Calculated properties

Compound, Symmetry, Theory, Result
Cu4AuAl, C2/m, r2SCAN, phonon-limited resistivity at 300 K along the most conductive direction (r2SCAN) 4.65 uOhm cm
KCo2Al8Si, Cmmm, r2SCAN, phonon-limited resistivity at 300 K along the most conductive direction (r2SCAN) 7.62 uOhm cm; r2SCAN electrical resistivity anisotropy ratio (max/min) 2.61; r2SCAN electron-phonon resistivity at 77 K in the Ziman approximation 1.09 uOhm cm; phonon-limited (1/ρ)(dρ/dT) at T = 300 K from r2SCAN 0.406 % per K; r2SCAN Drude scattering time τ at 300 K 36.4 fs; plasma energy ħω_p (r2SCAN) 3.31 eV